Calculated properties

Calculations on NbNi5Ga4 (space group P4/mmm) with r2SCAN yield a nearest neighbours (Ni–Ga) of 2.45 Å and a nearest neighbours (Nb–Ni) of 2.72 Å.
Calculations on orthorhombic SrRh2Al3 (space group Cmcm, #63) with r2SCAN yield an elastic constant (C11) of 123 GPa, an elastic constant (C12) of 88.1 GPa, an elastic constant (C13) of 41.6 GPa, an elastic constant (C22) of 155 GPa, an elastic constant (C23) of 75.6 GPa and an elastic constant (C33) of 244 GPa.
Calculations on LaVSe4 (space group I41/a) with optPBE-vdW yield a calculated smallest direct gap of 0.400 eV.
Calculations on a disordered solid solution of CuIn0.75B0.25S2 (space group I-42d, #122) with HSE06 yield a calculated band gap with spin-orbit coupling of 1.58 eV.